Simulation summary

Formula; Space group; Functional; Result
Cu4KTeS2; No. 123; r²SCAN; "volume of the unit cell 151.0 Å³; number of atoms in the cell 8"
L12 Al3Ta; -; PBEsol; "volume of the unit cell 62.51 Å³; number of atoms in the cell 4"
CoCaAs; No. 62; r²SCAN; "cell volume 231.4 Å³; number of atoms in the cell 12"
wurtzite CdTe; -; r²SCAN; unit cell volume (Z = 2) 141.4 Å³
K5HCl4; No. 166; HSE06; volume of the conventional unit cell (hexagonal axes, 30 atoms) 911.2 Å³
SnK2GeBr6; No. 146; r²SCAN+rVV10; "cell volume (hexagonal axes) 1057 Å³; number of formula units Z 3"
RhLiK2Cl6; No. 164; r²SCAN+rVV10; "conventional cell volume 236.3 Å³; number of atoms in the cell 10"
alpha-Al2O3; -; LDA; unit cell volume (hexagonal axes, Z = 6) 250.3 Å³
Mg2CuI2Br3; No. 11; r²SCAN+rVV10; "volume of the unit cell 459.0 Å³; number of atoms in the cell 16; volume per atom 28.69 Å³"
LiRh4Al3; I4/mmm; r²SCAN; unit cell volume (Z = 2) 206.2 Å³
UYO4; No. 70; r²SCAN; "unit-cell volume 617.8 Å³; number of formula units Z 8; volume per atom 12.87 Å³"
PbCeBr6; P-31c; r²SCAN+rVV10; "volume of the unit cell 556.0 Å³; number of formula units Z 2"
K4Cs2I5Br; No. 38; r²SCAN; "unit cell volume 1175 Å³; number of formula units Z 2; volume per atom 48.97 Å³"
Si2STe3; Cm; SCAN+rVV10; conventional cell volume (12 atoms) 396.4 Å³
A15 IrV3; -; vdW-DF-cx; "unit cell volume 106.2 Å³; number of formula units Z 2"
BeHF; No. 24; r²SCAN; "unit cell volume 124.5 Å³; number of atoms in the cell 12; volume per atom 10.37 Å³"
villiaumite (NaF); -; rSCAN; "unit cell volume (8 atoms) 97.14 Å³; volume per atom 12.14 Å³"
cubic double perovskite TaCrSr2O6; -; HSE06; "unit cell volume 489.2 Å³; number of atoms in the cell 40"
TiMoN2; P3m1; PBE; "cell volume 159.1 Å³; number of formula units Z 4; volume per atom 9.946 Å³"
Au2Mg4P3; No. 166; r²SCAN; cell volume (hexagonal axes, Z = 3) 557.5 Å³
YLa2Mg; No. 123; HSEsol; "volume of the conventional unit cell 130.1 Å³; number of atoms in the cell 4"
CuPdTi4; No. 65; vdW-DF2; cell volume V (12 atoms) 201.5 Å³
Ba4Ag3Si20; Pm-3n; MS2; "cell volume V 1139 Å³; number of atoms in the cell 54"
Al6CuRu2; No. 164; r²SCAN; unit cell volume (Z = 1) 146.8 Å³
AgBi3S5; C2/m; r²SCAN+rVV10; "unit cell volume (36 atoms) 879.5 Å³; volume per atom 24.43 Å³"
GeTi2O6; C2; MS2; "unit cell volume 299.4 Å³; number of formula units Z 2"
TiPbSc2O6; No. 146; MACE-MPA-0 (machine-learned potential); "cell volume (hexagonal axes, 30 atoms) 385.4 Å³; volume per atom 12.85 Å³"
Cd2PbO4; C2/m; r²SCAN+rVV10; cell volume (14 atoms) 195.8 Å³
Al5Ir4Mn; No. 123; SevenNet-0 (machine-learned potential); cell volume (Z = 1) 136.2 Å³
AgCs3Br2; No. 139; PBEsol; "volume of the conventional unit cell 574.4 Å³; number of formula units Z 2"
Sn3Cu5Ni4; No. 156; PET-OMat-S (machine-learned potential); conventional cell volume (12 atoms) 164.2 Å³
Ga3CdY2Ge; No. 164; PBEsol; "conventional cell volume 291.9 Å³; number of atoms in the cell 14"